Computed values

Within DFT-PBEsol, C54Nb26TaV26Y [P-3m1, trigonal] is found to have an E_f of -0.51 eV/atom.
AsGaHf4N2 [P-6m2, hexagonal] was studied in DFT-r2SCAN, where its worst-axis resistivity scaling figure of merit ρ0 × λ equals 36.7 ×10⁻¹⁶ Ω m².
Within r2SCAN+rVV10, Ag2CaCl8Tl [P2/m, monoclinic] is found to have an Ag spin moment magnitude (with SOC) of 0.18 μB.
Within DFT-r2SCAN, Ga2HoPd [Cmcm, orthorhombic] is found to have an abs. cross section per particle volume (small sphere in water, 400–700 nm) of 17 μm²/μm³ and an abs. cross section per particle volume (small sphere in water, 700–1350 nm) of 5.7 μm²/μm³.
Al5Co4Ru [Cmmm, orthorhombic] was studied in MACE-MPA-0 (machine-learned potential), where its compression modulus equals 190 GPa.
Ir substituting for Sr in SrCu2O2 [I41/amd] (10% Ir) was studied in DFT-r2SCAN (remark: doubtful: the result may have an error that comes from the set-up or the analysis), where its maximum local spin moment equals 1.106 μB.
Ca2Ni2Zn [C2/c, monoclinic] was studied in DFT-r2SCAN, where its Im ε_inter at ħω = 0.5 eV equals 71, its Im ε_inter at ħω = 0.75 eV equals 39, its Im ε_inter at ħω = 1 eV equals 30, its Im ε_inter at ħω = 1.25 eV equals 27, its Im ε_inter at ħω = 1.5 eV equals 24 and its Im ε_inter at ħω = 2 eV equals 18.
CrGdOS2 [C2/m, monoclinic] was studied in DFT-r2SCAN, where its hole effective mass along the b axis equals 0.28 m0, its mh* (⊥ bc plane) equals 0.35 m0 and its effective mass of holes in the c direction equals 6.5 m0.
Within PET-OMat-S (machine-learned potential), FeNbV [Imma, orthorhombic] (biaxially strained by +2.4% in the (010) plane) is found to have a lowest zone-centre optic mode frequency (negative when imaginary) of 100.9 cm⁻¹.
Within r2SCAN+rVV10, As2Sr2Zn [P-6m2, hexagonal] is found to have a Zn NQCC (absolute value) of 24.9 MHz and a maximum zinc nuclear quadrupole resonance (NQR) frequency of 7.46 MHz.
Within DFT-r2SCAN, gadolinium(III) iodate (Gd(IO3)3) [P21/c, monoclinic] is found to have an effective mass of holes in the [10−1] direction of 3.0 m0, a hole effective mass along the b axis of 7.6 m0 and a m* of holes at 21° from the normal to (100) of 7.6 m0.
The (010) face of HgO8Pb2U [Pmmm, orthorhombic] was studied in DFT-r2SCAN, where its surface energy equals 0.75 J/m2.
Ba4Cu3O9Ti [Pm-3n, cubic] was studied in r2SCAN+U, where its average Bader volume per Ba atom equals 22.1 Å^3, its average Bader volume per Cu atom equals 12.6 Å^3, its average Bader volume per Ti atom equals 7.0 Å^3 and its average Bader volume per O atom equals 12.5 Å^3.
m-LaVO4 (010)/tetragonal CdGeAs2 (110) was studied in r2SCAN+rVV10 with HSE06 band edges, where its valence band discontinuity ΔEv (positive if higher in LaVO4) equals -4.02 eV and its conduction band discontinuity ΔEc (positive if higher in LaVO4) equals 0.65 eV.
Within AM05, Hg2PdTa [P4/mmm, tetragonal] is found to have a V/N of 17.8 Å^3/atom.
Y2NiGe2 [C2/m] was studied in DFT-HSE06, where its calculated band-gap energy equals 0.00 eV.
Within DFT-r2SCAN, FNPbSnSr6 [F-43m, cubic] is found to have a mass per unit volume of 5.133 g/cc, an avg. NN distance rNN of 2.780 Å, a lattice constant a of 10.46 Å and a Sr-site bond length averaged over the 2 nearest neighbours of 2.615 Å.
Ta5Ge3 [I4/mcm] was studied in AM05, where its E_f equals -0.44 eV/atom.
La6P2SbAs3 [Cm] (on the lattice of Y6P2SbAs3) was studied in DFT-PBEsol, where its electronic density of states near the Fermi level (within about 0.4 eV) equals 0.238 states/eV per atom.
Within r2SCAN+rVV10, 1L-HfSe2 in contact with Sc (0001) is found to have an energy per unit area to separate the interface into unrelaxed slabs of 2.095 J/m2, an interface distance d of 2.173 Å, a WF of the contact of 3.680 eV and a VL shift on addition of the two-dimensional layer of 1.089 eV.
Co3Ru [P-6m2, hexagonal] was studied in DFT-PBEsol, where its current-weighted electron mean free path at 300 K equals 5.1 nm and its abs((j_↑ − j_↓)/(j_↑ + j_↓)) equals 0.0 %.
Within r2SCAN+rVV10, SrCd2Br6·8H2O [P21212, orthorhombic] is found to have a ratio of bulk modulus to shear modulus of 2.33, a longitudinal wave velocity of 3.45 km s⁻¹, a S-wave velocity VS of 1.80 km s⁻¹, a mean sound speed of 2.02 km s⁻¹, a θ_Debye of 255 K and a κ_min of 0.71 W/mK.
Within DFT-r2SCAN, BSe2Zr3 [Fddd, orthorhombic] is found to have an average Bader volume per Zr atom of 14.5 Å^3, an average Bader volume per B atom of 17.8 Å^3 and an average Bader volume per Se atom of 25.7 Å^3.
Within r2SCAN with spin–orbit coupling, electrons in Li2O2 [C2/m] is found to have a thermopower at 300 K for a doping level of 1e+18 cm⁻³ of -576 μV/K, a thermopower at 300 K for a doping level of 1e+19 cm⁻³ of -379 μV/K, a thermopower at 300 K for a doping level of 1e+20 cm⁻³ of -189 μV/K and a thermopower at 300 K for a doping level of 1e+21 cm⁻³ of -52 μV/K.